TASK gives Be5ZnAs2Se3 (I-4m2) a calculated Eg^dir − Eg (TASK) of 0.52 eV.